First-principles data

| crystal | symmetry | functional | principal EFG component Vzz at the Mn site [×10²¹ V/m²] | Mn-site field-gradient asymmetry parameter | Mn quadrupolar coupling constant CQ (absolute value) [MHz] | highest NQR transition frequency for Mn [MHz] | principal EFG component Vzz at the Fe site [×10²¹ V/m²] | Fe-site field-gradient asymmetry parameter |
|---|---|---|---|---|---|---|---|---|
| MnFePt3 | C2/c, monoclinic | r²SCAN | -2.45 | 0.52 | 19.5 | 5.59 | -3.00 | 0.55 |